Simulation summary

C15 HfZn2 (Fd-3m) / PBEsol / unit cell volume: 378.3 Å³ / number of atoms in the cell: 24 / volume per atom: 15.76 Å³
CaTa2O6 (C2/m) / vdW-DF2 / conventional cell volume (18 atoms): 263.8 Å³
KCN5O2 (Cc) / HSE06 / volume of the unit cell: 528.6 Å³ / number of atoms in the cell: 36
ZrTi (P-3m1) / PBEsol / cell volume V: 78.27 Å³ / number of formula units Z: 2 / volume per atom: 19.57 Å³